Computed values

NH$_4$FeBr$_3$ (P1) by r2SCAN+U+rVV10 shifted to the HSE06 gap -> direct-transition absorption onset at α = 1 × 10⁴ cm⁻¹ 3.94 eV, calculated excess of the optical onset over the energy gap 0.11 eV, direct-transition absorption onset at α = 10 × 10⁴ cm⁻¹ 4.68 eV, optical absorption coefficient for vertical transitions at a wavelength of 589 nm 0.00 per μm, theoretical maximum power conversion efficiency of a 0.5 μm thick solar cell from direct absorption 0.1 %
Y3Rh7Pt2 (R-3m) by DFT (r2SCAN) -> heat of formation -0.70 eV per atom
wurtzite AlN (P63mc), Li on Al's site next to Y on Al's site by PBE0 (remark: the host may rearrange around Li_Al–Y_Al(+2)) -> binding energy E$_b$ for (Li$_{Al}$–Y$_{Al}$)$^{2+}$ from Li$_{Al}^{+}$ + Y$_{Al}^{+}$ (positive means attraction) 0.93 eV
Cu$_2$ZnSnTe$_3$Se (Cm), at 300 kelvin by r2SCAN+rVV10 -> phonon frequency below which 50% of the heat is carried for a grain size of 100 nm 46 cm⁻¹, phonon frequency below which 90% of the heat is carried for a grain size of 100 nm 88 cm⁻¹
Cu$_2$CrS$_4$ (P$\bar{4}$2m) by r2SCAN+rVV10 -> convex hull distance ΔE$_{hull}$ 153 meV/atom, energy of cohesion 3.90 eV per atom, density 3.67 g/cm3
RbBiO$_2$ (C2/c) by DFT (r2SCAN) -> Bi–O nearest-neighbor distance 2.08 Å, Rb–O nearest-neighbor distance 2.85 Å
NaAg2ScBr6 (R3) by r2SCAN+rVV10 -> n-type DOS effective mass 9.0 mₑ, N$_C$ (300 K) 6.8e+20 cm⁻³, gap to the next-higher conduction band 0.02 eV, hole effective mass 2.1 mₑ, m$_h$* (DOS) 8.9 mₑ, 300 K effective density of valence-band states N$_V$ 6.6e+20 cm⁻³
W2FeB2 (P4/mbm) by DFT (r2SCAN) -> W 5d contribution to N(E$_F$) in states per eV per W atom 0.50, Fe 3d contribution to N(E$_F$) in states per eV per Fe atom 0.54, B 2p contribution to N(E$_F$) in states per eV per B atom 0.080
BaLa$_5$Ir$_3$ (C2/m) by DFT (r2SCAN) -> volume per atom 35.5 A^3/atom
C15H16Cl4S2Sn (C2/c) by r2SCAN+rVV10 -> convex hull distance ΔE$_{hull}$ 102 meV/atom, energy of cohesion 4.62 eV per atom, density 1.87 g/cm3, DFT+SOC formation energy -0.198 eV per atom
Co$_2$Zr$_3$B$_2$N$_3$ (I4/mmm) by DFT (r2SCAN) -> position of the reflectivity dip 600 nm, reflectance at the local minimum of the reflection spectrum 40 %
SrSmInSeS$_3$ (Pnma) by hybrid DFT (HSE06) (remark: 4f levels left out) -> calculated bandgap energy 3.08 eV
ScCoCuSi$_2$ (I$\bar{4}$m2) by DFT (r2SCAN) -> reflectivity at 450 nm 45 %, reflectivity at 550 nm 44 %, reflectivity at 633 nm 53 %, reflectivity at 650 nm 53 %
Zr-Cu-Ru-Rh compound Zr8CuRuRh2 (I4/mmm) by DFT (r2SCAN) -> volume per atom 19.2 A^3/atom
β-KrF2 (P42/mnm) by r2SCAN+rVV10 -> m$_e$* 1.20 mₑ
wurtzite zinc oxide, oxygen vacancy paired with a copper substitutional on zinc by hybrid DFT (HSE06) -> magnetic moment (q = +2) 1 Bohr magnetons, magnetic moment (q = +1) 0 Bohr magnetons, magnetic moment (q = -1) 0 Bohr magnetons